Computed values

## platinous oxide (PtO) [P42/mmc, #131]
r2SCAN results
unit cell volume: 51.86 Å³
number of formula units Z: 2
volume per atom: 12.97 Å³

## Sc2BeSi2 [P4/mbm, #127]
r2SCAN results
cell volume: 162.3 Å³
number of atoms in the cell: 10
volume per atom: 16.23 Å³

## calcium wolframate (CaWO4) [P2/c, #13]
PET-OMAD-S (machine-learned potential) results
cell volume V: 152.2 Å³
number of atoms in the cell: 12

## Mn2P [Fm-3m]
r2SCAN results
unit cell volume: 172.2 Å³
number of formula units Z: 4
volume per atom: 14.35 Å³

## Zn3S2Se [P3m1, #156]
r2SCAN results
unit cell volume (Z = 2): 246.9 Å³

## Nb3Co4Sb4 [P-43m, #215]
PBE results
unit cell volume (Z = 1): 209.4 Å³

## Ba2Au4Zn3Ga [P-4m2]
r2SCAN results
unit cell volume: 227.4 Å³
number of formula units Z: 1

## Mg3InGaO6 [R3m, #160]
r2SCAN results
volume of the conventional unit cell (hexagonal axes): 387.4 Å³
number of formula units Z: 3

## YbIr4Ge2P10 [C2/m]
r2SCAN results
cell volume (Z = 2): 544.0 Å³

## Mg3Bi [Pm-3m, #221]
r2SCAN results
cell volume V: 95.60 Å³
number of atoms in the cell: 4

## Fe2MnSi [Fm-3m]
r2SCAN results
volume of the conventional unit cell: 172.8 Å³
number of atoms in the cell: 16
volume per atom: 10.80 Å³

## ordered AlP0.5As0.5 [P-4m2, #115]
MS0 results
cell volume V: 87.25 Å³
number of atoms in the cell: 4